Simulation summary

At the DFT (r2SCAN) level, SrCuScS3 in P2_1/m shows a nearest neighbours (Cu–S) of 2.30 Å, a nearest neighbours (Sc–S) of 2.56 Å and a nearest neighbours (Sr–S) of 2.99 Å.